DFT results

Compound & Symmetry & System & Method & Remark & Result \\
\hline
antifluorite Rb2Se & Fm-3m & at 0.5 GPa & PBE+D3 & - & calculated E$_{gap}$ 1.9 eV \\
B2 YZn & Pm-3m & - & r²SCAN & - & e-ph coupling constant 0.568; conduction-electron mean free path at 300 K 3.082 nm \\
UO3 & P212121 & - & r²SCAN & - & shear modulus of elasticity 49 GPa; tensile modulus 125 GPa \\
ordered GaP$_{0.5}$As$_{0.5}$ & P3m1 & - & GFN1-xTB (tight binding) & - & V/N 23 Å³ per atom \\
beta-quartz SiO$_2$ & - & +3% biaxial strain in (0001), no Poisson relaxation & GGA-PBEsol & doubtful & directionally averaged hole effective mass (harmonic mean) 2.579 m₀ \\
Bi$_2$Ni$_5$O$_{12}$ & C2/m & - & r2SCAN+rVV10 & - & max. atomic moment 1.55 Bohr magnetons; energy advantage of parallel spin alignment over the best alternative arrangement -3 meV per magnetic atom \\
RuRhAl2 & P4/mmm & 2 + 2 superlattice & revPBE & - & V/N 14 Å³ per atom \\
Al2PSb & P4/mmm & - & PET-MAD-S 1.6 (machine-learned potential) & - & stiffness matrix element C44 33.45 GPa; ν$_H$ 0.277 \\
MgIn$_2$SnP$_4$ & I-4 & - & G0W0 with spin-orbit coupling & - & calculated E$_{gap}$ 1.7 eV \\
SrRh2P2 & I4/mmm & - & r²SCAN & - & calculated E$_{gap}$ 0.0 eV \\
Te$_4$S & P3$_2$21 & - & r2SCAN, averaged at 300 K & - & average hole effective mass 0.43 m₀ \\
W2RuCu & I4/mmm & - & GGA-PBEsol & without LO-TO splitting & highest optical phonon frequency at Γ 235 cm⁻¹ \\
SrCr$_2$As$_2$ & I4/mmm & - & GGA-PBE & - & theoretical density 5.59 g/cm^3; decomposition energy ΔE$_d$ (compound minus competing phases) 21 meV atom⁻¹; cohesive energy per atom 3.65 eV atom⁻¹; N(E$_F$) 0.53 per eV per atom \\
IrI₂Cl & #2 & - & r2SCAN+rVV10 & - & theoretical density 6.81 g/cm^3; decomposition energy ΔE$_d$ (compound minus competing phases) 11 meV atom⁻¹; cohesive energy per atom 3.33 eV atom⁻¹ \\
C15 CaAl2 & Fd-3m & - & GGA-PBEsol & without LO-TO splitting & highest optical phonon frequency at Γ 360 cm⁻¹ \\
La$_2$Ni$_7$ & R-3m & double counting: fixed, kelvin: 600 & PBEsol+DMFT at 600 K with a fixed double counting, paramagnetic & - & DMFT bandgap E$_g$ in the PM phase 0.0 eV; correlation-induced mass enhancement calculated with DMFT 1.7; Sommerfeld parameter γ per f.u. in dynamical mean-field theory (DMFT) 58.9 mJ/(mol K²); largest persistent on-site moment along one axis in the paramagnetic DMFT solution 0.2 Bohr magnetons; largest instantaneous local magnetic moment along one axis from DMFT 1.03 Bohr magnetons \\
Sc$_2$InGaO$_6$ & R3 & - & GGA-PBEsol & - & calculated largest gap near E$_F$ 3.247 eV; calculated highest occupied to lowest unoccupied eigenvalue gap 3.247 eV \\
Au$_2$PbP$_2$ & Cmcm & neutral gold antisite on the lead site (Au$_{Pb}$), 30-atom simulation cell, with respect to the elemental phases & PBE+D3(BJ) & doubtful: it includes the strain energy of another functional's geometry & E$_f$ 0.6 eV \\
MgTiF$_6$ & Imma & - & r²SCAN & - & calculated E$_{gap}$ 3.6 eV \\
KP$_2$ & P2$_1$/m & without spin polarization & r2SCAN+rVV10 & - & theoretical density 1.87 g/cm^3; cohesive energy per atom 3.12 eV atom⁻¹; N(E$_F$) 0.178 per eV per atom \\
V4Al & I4/m & - & r²SCAN & - & magnetic moment per atom 0.0 μB/atom \\
Mg$_2$Al$_2$Se$_5$ & P-3m1 & - & r²SCAN & - & optical dielectric constant 5.37 \\
TiNbC & R3m & - & GGA-PBEsol & - & DOS near E$_F$ (about ±0.2 eV) 0.730 states/eV per atom; Fermi velocity averaged over the Fermi surface 3.338 10⁵ m/s; Voigt–Reuss–Hill shear modulus 32.08 GPa; Young's modulus (Voigt–Reuss–Hill average) 90.94 GPa; stiffness matrix element C11 328.8 GPa; stiffness matrix element C12 135.4 GPa \\
VTaCN & P-6m2 & - & r²SCAN & - & DOS near E$_F$ (about ±0.2 eV) 0.521 states/eV per atom; Fermi velocity averaged over the Fermi surface 4.619 10⁵ m/s \\